[r2SCAN+rVV10] GexPb1−xSe (x = 0.625) (space group Pnma), randomly substituted solid solution: ΔE_mix = 24.9 meV per atom, interaction parameter Ω = 0.213 eV per shared site, mass density = 6.51 g/cc, (V − V_Vegard)/V_Vegard = 0.6 %
[DFT-r2SCAN] Mo0.733Ta0.267B (space group Cmcm), random alloy: ΔE_mix = 0.6 meV per atom, interaction parameter Ω = 0.007 eV per shared site, mass density = 10.19 g/cc, (V − V_Vegard)/V_Vegard = 0.0 %